First-principles data

## SrGa2Bi (P21/m)
r2SCAN+rVV10 results
elastic shear modulus: 17.3 GPa
modulus of elasticity in tension: 45.3 GPa
Poisson's ratio ν: 0.31
mass per unit volume: 6.84 g/cm³
bulk modulus B: 37.9 GPa
A^U: 0.62

## monoclinic NiAu5 (C2/m)
DFT (r2SCAN) results
elastic shear modulus: 23.2 GPa
modulus of elasticity in tension: 66.3 GPa
Poisson's ratio ν: 0.43
mass per unit volume: 17.5 g/cm³
A^U: 5.0